First-principles data

Cs2PoBr2Cl4 in I4/mmm, No. 139 was studied in r²SCAN+rVV10, where its calculated bandgap energy equals 3.15 eV.